* melt-quenched amorphous TiO₂, Sb-for-Ti substitution (Sb_Ti): HSE06 (remark: this method failed its lab check; a learned potential made the glass) site-to-site standard deviation of the ε(+1/0) transition level relative to the valence band maximum 0.15 eV, site-to-site standard deviation of the ε(0/-1) transition level relative to the valence band maximum 0.48 eV, site-to-site standard deviation of the ε(+1/-1) transition level relative to the valence band maximum 0.22 eV
* amorphous Nb2O5, Ag on Nb's site: HSE06 (remark: this method failed its lab check; a learned potential made the glass) site-to-site standard deviation of the ε(-2/-4) transition level relative to the valence band maximum 0.10 eV, site-to-site standard deviation of the ε(0/-3) transition level relative to the valence band maximum 0.11 eV, site-to-site standard deviation of the ε(-1/-4) transition level relative to the valence band maximum 0.10 eV
* amorphous InGaZnO4, interstitial Au: HSE06 (remark: this method failed its lab check; a learned potential made the glass) site-to-site standard deviation of the ε(+3/+2) transition level relative to the valence band maximum 0.38 eV, site-to-site standard deviation of the ε(+2/+1) transition level relative to the valence band maximum 0.17 eV, site-to-site standard deviation of the ε(+3/+1) transition level relative to the valence band maximum 0.18 eV
* amorphous Sc2O3, interstitial Al: HSE06 (remark: this method failed its lab check; a learned potential made the glass) site-to-site standard deviation of the ε(+3/+2) transition level relative to the valence band maximum 0.36 eV, site-to-site standard deviation of the ε(+2/+1) transition level relative to the valence band maximum 0.40 eV, site-to-site standard deviation of the ε(+3/+1) transition level relative to the valence band maximum 0.09 eV
* amorphous SrTiO3, interstitial Cl: HSE06 (remark: this method failed its lab check; a learned potential made the glass) site-to-site standard deviation of the ε(+1/0) transition level relative to the valence band maximum 0.15 eV, site-to-site standard deviation of the ε(0/-1) transition level relative to the valence band maximum 0.14 eV, site-to-site standard deviation of the ε(+1/-1) transition level relative to the valence band maximum 0.06 eV
* melt-quenched amorphous HfO₂, Mg-for-Hf substitution (Mg_Hf): HSE06 (remark: this method failed its lab check; a learned potential made the glass; the carrier often lies away from the defect) site-to-site standard deviation of the ε(0/-1) transition level relative to the valence band maximum 0.35 eV, site-to-site standard deviation of the ε(0/-2) transition level relative to the valence band maximum 0.13 eV
* melt-quenched amorphous La₂Si₂O₇, P-for-Si substitution (P_Si): HSE06 (remark: this method failed its lab check; a learned potential made the glass; the carrier often lies away from the defect) site-to-site standard deviation of the ε(+1/0) transition level relative to the valence band maximum 0.33 eV, site-to-site standard deviation of the ε(0/-1) transition level relative to the valence band maximum 0.62 eV
* melt-quenched amorphous SiO₂, N-for-O substitution (N_O): HSE06 (remark: this method failed its lab check; a learned potential made the glass; HSE06 spreads holes too much in silica) site-to-site standard deviation of the ε(+1/0) transition level relative to the valence band maximum 0.20 eV, site-to-site standard deviation of the ε(0/-1) transition level relative to the valence band maximum 0.14 eV
* melt-quenched amorphous Al₂SiO₅, Nb-for-Al substitution (Nb_Al): HSE06 (remark: this method failed its lab check; a learned potential made the glass; HSE06 spreads holes too much in silica) site-to-site standard deviation of the ε(+2/+1) transition level relative to the valence band maximum 0.45 eV, site-to-site standard deviation of the ε(+1/0) transition level relative to the valence band maximum 0.43 eV, site-to-site standard deviation of the ε(0/-1) transition level relative to the valence band maximum 0.60 eV, site-to-site standard deviation of the ε(+1/-1) transition level relative to the valence band maximum 0.38 eV
* melt-quenched amorphous Si₂N₂O, Zr-for-Si substitution (Zr_Si): HSE06 (remark: this method failed its lab check in oxides; a learned potential made the glass) site-to-site standard deviation of the ε(0/-1) transition level relative to the valence band maximum 0.16 eV
* melt-quenched amorphous Al₂HfO₅, Cd-for-Al substitution (Cd_Al): HSE06 (remark: this method failed its lab check; a learned potential made the glass; the carrier often lies away from the defect) site-to-site standard deviation of the ε(0/-1) transition level relative to the valence band maximum 0.21 eV
* amorphous Al3O3N, interstitial H: HSE06 (remark: this method failed its lab check in oxides; a learned potential made the glass) site-to-site standard deviation of the ε(+1/-1) transition level relative to the valence band maximum 0.46 eV